orthorhombic BaLa2In2S7 (Pbam, No. 55) was studied in DFT (r2SCAN), where its bulk modulus divided by modulus of rigidity equals 1.85, its longitudinal speed of sound equals 4.50 km/s, its transverse elastic wave velocity v_t equals 2.52 km/s, its mean sound velocity v_m equals 2.80 km/s, its Debye temp. equals 286 K and its minimum phonon thermal conductivity equals 0.62 W/m·K. Within r2SCAN+rVV10 and r2SCAN, orthorhombic monopotassium cyanamide (CHKN2) (P212121, No. 19) is found to have a strongest infrared line wavenumber of 2162 1/cm, an integrated IR intensity (strongest peak) of 553 km/mol, a combined IR intensity of all vibrational modes of 3447 km/mol and a wavenumber of the highest-lying longitudinal polar phonon of 3309 1/cm. Within r2SCAN+rVV10, triclinic C11H9F2N5OS (P-1, No. 2) is found to have an E_f of -0.2 eV/atom. Within r2SCAN+rVV10, PbZrO3 (100) covered by LaCu2 (10-10) (remark: this method failed a lab check: work of separation) is found to have an ideal work of separation (W_sep) of 1.93 J m-2. tetragonal ordered FeGe0.5Si0.5 (P4/mmm, No. 123) was studied in DFT (r2SCAN), where its ħω_p equals 3.75 eV, its Fermi-surface rms average of v_F equals 7.48 ×10⁵ m/s, its product of resistivity and mean free path equals 27.6 ×10⁻¹⁶ Ω m², its lowest free-carrier plasma energy equals 3.68 eV, its maximum plasma energy ħω_p equals 3.79 eV and its product of bulk resistivity and mean free path (ρ_0λ) along the optimal axis equals 27.3 ×10⁻¹⁶ Ω m². Within DFT (r2SCAN), orthorhombic V2Ni3 (Cmcm, No. 63) is found to have an orbital-resolved DOS at E_F for V 3d (eV⁻¹ per V atom) of 0.78 and an orbital-resolved DOS at E_F for Ni 3d (eV⁻¹ per Ni atom) of 0.51. Within DFT (r2SCAN), La3Pt4Zn2 (C2/m) is found to have an occupation n_3d per Zn atom of 10 and a band center ε_3d − E_F of occupied Zn states of -7.38 eV. Oxygen on the nitrogen site in orthorhombic Mg3MoN4 (Pmn21, No. 31) (site 4b, x/a = 0.23, y/b = 0.68, z/c = 0.6) was studied in r2SCAN with HSE06 band edges (remark: further charges may be stable), where its ZPL energy for hole capture by the 0 charge state equals 3.32 eV, its reorganisation energy λ for hole capture by a centre of charge 0 equals 0.82 eV, its mean phonon energy ħω for hole capture at q = 0 equals 81 meV, its lower-bound estimate of the Huang–Rhys parameter S for hole trapping in charge state 0 equals 10.2, its classical barrier height E_b for nonradiative h⁺ capture at q = 0 equals 1.90 eV and its vertical emission energy for radiative hole capture by the 0 state equals 2.50 eV. Within DFT (r2SCAN), trigonal AgMgIrF6 (P-31c, No. 163) is found to have an atomic volume of 14 A^3/atom. Within DFT (r2SCAN), monoclinic Ge2ON2 (Cc, No. 9) is found to have an energy above the ground-state hull of 73 meV/atom, a cohesive energy of the solid of 4.62 eV/atom and a D_calc of 4.80 g/cm³. Within DFT (r2SCAN), ScMnPt2 (Pmmm) is found to have a max. atomic-sphere spin moment m_s of 4.18 μ_B. rhombohedral YFe3B4O12 (R32, No. 155) (at a pressure of 16 GPa) was studied in DFT (r2SCAN), where its highest spin moment of any atom equals 4.184 μ_B.